- orthorhombic Sr2BiZnO5 (strontium bismuth zinc oxide) (Cmc21): r2SCAN distance to the convex hull 78 meV per atom, cohesion energy 4.47 eV atom⁻¹, density of states at the Fermi level 0.20 per eV per atom, unrenormalized Sommerfeld coefficient γ0 4.32 mJ/(mol K²), ρ_calc 6.77 g/cm^3, heat of formation with spin-orbit effects included -2.020 eV atom⁻¹
- monoclinic La6PtAs2S3 (C2/m): r2SCAN+rVV10 distance to the convex hull 50 meV per atom, cohesion energy 5.92 eV atom⁻¹, density of states at the Fermi level 0.58 per eV per atom, unrenormalized Sommerfeld coefficient γ0 16.4 mJ/(mol K²), ρ_calc 6.50 g/cm^3, heat of formation with spin-orbit effects included -2.014 eV atom⁻¹
- hexagonal La2Mn3Cu9As7 (lanthanum manganese copper arsenide) (P-6): r2SCAN distance to the convex hull 24 meV per atom, cohesion energy 3.95 eV atom⁻¹, density of states at the Fermi level 0.07 per eV per atom, unrenormalized Sommerfeld coefficient γ0 3.4 mJ/(mol K²), ρ_calc 7.47 g/cm^3
- Ba4PbSeBr2 (P2/m): r2SCAN+rVV10 distance to the convex hull 58 meV per atom, cohesion energy 3.99 eV atom⁻¹, density of states at the Fermi level 0.22 per eV per atom, unrenormalized Sommerfeld coefficient γ0 4.24 mJ/(mol K²), ρ_calc 5.20 g/cm^3, heat of formation with spin-orbit effects included -1.791 eV atom⁻¹
- cubic intermetallic ZrTiTa2 (F-43m): r2SCAN distance to the convex hull 114 meV per atom, cohesion energy 6.46 eV atom⁻¹, density of states at the Fermi level 1.25 per eV per atom, unrenormalized Sommerfeld coefficient γ0 11.76 mJ/(mol K²), ρ_calc 10.89 g/cm^3, heat of formation with spin-orbit effects included 0.107 eV atom⁻¹
- tetragonal Sr4Cu2Mn3O8Se2 (I4/mmm): r2SCAN distance to the convex hull 16 meV per atom, cohesion energy 4.97 eV atom⁻¹, density of states at the Fermi level 0.20 per eV per atom, unrenormalized Sommerfeld coefficient γ0 8.9 mJ/(mol K²), ρ_calc 5.77 g/cm^3
- rhombohedral Bi6AsO12 (R-3): r2SCAN distance to the convex hull 111 meV per atom, cohesion energy 3.87 eV atom⁻¹, density of states at the Fermi level 0.48 per eV per atom, unrenormalized Sommerfeld coefficient γ0 21.5 mJ/(mol K²), ρ_calc 9.04 g/cm^3, heat of formation with spin-orbit effects included -1.052 eV atom⁻¹
- orthorhombic Hf3RuN (hafnium ruthenium nitride) (Cmcm): r2SCAN distance to the convex hull 62 meV per atom, cohesion energy 7.13 eV atom⁻¹, density of states at the Fermi level 0.81 per eV per atom, unrenormalized Sommerfeld coefficient γ0 9.55 mJ/(mol K²), ρ_calc 13.35 g/cm^3, heat of formation with spin-orbit effects included -1.103 eV atom⁻¹